Computed values

r2SCAN predicts that tetragonal Ca$_{2}$SrHf$_{2}$O$_{7}$ (space group No. 139) has a lowest optical phonon at the zone centre (negative if imaginary) of -108.2 cm⁻¹. PET-OMat-S (machine-learned potential) gives ZnIn2Se4 (space group P-42m) (+2% biaxial strain in the (001) plane, other dimensions held) a lowest optical phonon at the zone centre (negative if imaginary) of 58.96 cm⁻¹. r2SCAN predicts that rhombohedral YCd$_{2}$SbO$_{6}$ (space group No. 146) has a lowest optical phonon at the zone centre (negative if imaginary) of 89.41 cm⁻¹, a mean electronic relative permittivity of 4.174, a long-wavelength refractive index (mean over directions) of 2.043 and a birefringence (extraordinary less ordinary index) of -0.054. PBEsol predicts that InGa2Zn (space group Pmmm) has a lowest optical phonon at the zone centre (negative if imaginary) of 21.65 cm⁻¹. PBEsol predicts that hexagonal Zr$_{3}$Pt$_{2}$PdZn$_{3}$ (space group No. 189) has a lowest optical phonon at the zone centre (negative if imaginary) of 97.46 cm⁻¹. PET-OMat-S (machine-learned potential) predicts that LuAgSeTe (space group R-3m) has a lowest optical phonon at the zone centre (negative if imaginary) of 42.62 cm⁻¹. LDA gives monoclinic Ca$_{2}$N$_{2}$S (space group No. 15) a lowest optical phonon at the zone centre (negative if imaginary) of 102.0 cm⁻¹. PBEsol predicts that orthorhombic Li$_{2}$SnGeSe$_{2}$S$_{2}$ (space group No. 42) has a lowest optical phonon at the zone centre (negative if imaginary) of -70.02 cm⁻¹, a mean electronic relative permittivity of 10.59 and a long-wavelength refractive index (mean over directions) of 3.255. MACE-MPA-0 (machine-learned potential) predicts that orthorhombic SrPtO$_{3}$ (space group No. 74) (under biaxial strain of +2% in the (100) plane) has a lowest optical phonon at the zone centre (negative if imaginary) of 74.85 cm⁻¹. PBEsol0 gives monoclinic BaSr$_{4}$N$_{2}$Se$_{2}$ (space group No. 12) a lowest optical phonon at the zone centre (negative if imaginary) of 34.72 cm⁻¹. PET-OMAD-S (machine-learned potential) predicts that monoclinic Mg$_{2}$Cd$_{2}$STe$_{3}$ (space group No. 8) has a lowest optical phonon at the zone centre (negative if imaginary) of 30.48 cm⁻¹. MACE-MPA-0 (machine-learned potential) predicts that cubic Zr$_{2}$VMo (space group No. 225) (remark: not the ground state) has a lowest optical phonon at the zone centre (negative if imaginary) of -47.41 cm⁻¹. LDA gives trigonal SiGe$_{4}$C (space group No. 156) (under uniaxial strain of +1.5% in the [1$\bar{1}$00] direction) a lowest optical phonon at the zone centre (negative if imaginary) of 67.72 cm⁻¹. r2SCAN gives triclinic Cu$_{2}$TlAlSeS$_{3}$ (space group No. 1) a lowest optical phonon at the zone centre (negative if imaginary) of 61.74 cm⁻¹. MACE-MPA-0 (machine-learned potential) gives cubic LiMgRhH$_{6}$ (space group No. 216) a lowest optical phonon at the zone centre (negative if imaginary) of -81.89 cm⁻¹. r2SCAN predicts that tetragonal Ni$_{7}$Ga (space group No. 139) (remark: doubtful) has a lowest optical phonon at the zone centre (negative if imaginary) of 147.9 cm⁻¹.